At the DFT (r2SCAN) level, B4 Mn1 Nb1 [Pbam, #55] shows a cell volume V of 204.0 Å³ and a number of atoms in the cell of 24.

At the r²SCAN+rVV10 level, Ag2 Ga1 In1 Te4 [I-4, #82] shows a volume of the unit cell of 508.3 Å³, a number of formula units Z of 2 and a volume per atom of 31.77 Å³.

At the r²SCAN+U level, Mg1 O6 Si2 V1 [C2/c, #15] shows a volume of the unit cell (Z = 4) of 414.0 Å³.

At the optB88-vdW level, Pb2 Se1 Te1 [R-3m, #166] shows a unit-cell volume (hexagonal axes) of 387.5 Å³, a number of formula units Z of 3 and a volume per atom of 32.29 Å³.

At the DFT (PBE) level, InGaMgO4 [R3m] shows a unit cell volume (hexagonal axes, 21 atoms) of 253.6 Å³.

According to DFT (r2SCAN), Co2 Fe8 Si1 [C2/m, #12] has a conventional cell volume (22 atoms) of 252.3 Å³ and a volume per atom of 11.47 Å³.

At the MACE-MPA-0 (machine-learned potential) level, Ir1 Pt4 [I4/m, #87] shows a unit cell volume (Z = 2) of 153.4 Å³.

According to r²SCAN+D3(BJ), Ga1 In3 O6 [R3, #146] has a conventional cell volume (hexagonal axes) of 353.9 Å³ and a number of formula units Z of 3.

At the r²SCAN+rVV10 level, Br1 F5 O3 Te1 [P21/c, #14] shows a unit cell volume (Z = 4) of 580.0 Å³.

According to DFT (r2SCAN), Ag4 Cu1 In2 Ni1 [Pmm2, #25] has a volume of the unit cell (8 atoms) of 132.7 Å³ and a volume per atom of 16.58 Å³.

According to rev-vdW-DF2, Mo1 Se3 Te1 Zr1 [Pm, #6] has a unit-cell volume (6 atoms) of 139.6 Å³ and a volume per atom of 23.26 Å³.

At the SevenNet-0 (machine-learned potential) level, HgZnS2 [P3m1] shows a unit cell volume of 94.01 Å³ and a number of atoms in the cell of 4.

According to DFT (PBEsol), F5 In1 Mg1 [C2/c, #15] has a cell volume V of 368.5 Å³ and a number of atoms in the cell of 28.

According to PET-OMat-S (machine-learned potential), ordered Hf0.5Ti0.5C [P4/mmm, #123] has a cell volume V of 45.85 Å³, a number of atoms in the cell of 4 and a volume per atom of 11.46 Å³.

According to DFT (PBEsol), C5 Nb2 Ta3 [Immm, #71] has a unit cell volume of 219.6 Å³ and a number of formula units Z of 2.

According to rVV10, Ti3S4Se2 [Cm] has a conventional cell volume of 371.0 Å³ and a number of atoms in the cell of 18.